Computed values

According to r2SCAN+U, MnFeO(BO3) (space group Pnma) (remark: without LO-TO splitting) has a highest optical phonon frequency at Γ of 1366 1/cm.

According to r2SCAN, orthorhombic KHSi2O5 (space group Pnma) (remark: has imaginary modes; without LO-TO splitting) has a highest optical phonon frequency at Γ of 1458 1/cm.

According to PBEsol, tetragonal MgZn2O3 (space group I-4m2) (at 15 GPa) (remark: without LO-TO splitting) has a highest optical phonon frequency at Γ of 635 1/cm.

At the r2SCAN level, L21 TiCo2Ga (+3% biaxial strain in the (001) plane) (remark: without LO-TO splitting) shows a highest optical phonon frequency at Γ of 284 1/cm.

According to r2SCAN, monoclinic K3La(AsO4)2 (space group P21) (remark: without LO-TO splitting) has a highest optical phonon frequency at Γ of 879 1/cm.

At the PBEsol level, UAl2 (space group Fd-3m) (+2.4% uniaxial strain along [001], other dimensions held) (remark: without LO-TO splitting) shows a highest optical phonon frequency at Γ of 434 1/cm.

According to PET-OMAD-S (machine-learned potential), tetragonal Cs2VOF5 (space group I4mm) (remark: without LO-TO splitting) has a highest optical phonon frequency at Γ of 934 1/cm.

At the GAM level, cubic PtCuAl2 (space group Fm-3m) (remark: without LO-TO splitting) shows a highest optical phonon frequency at Γ of 306 1/cm.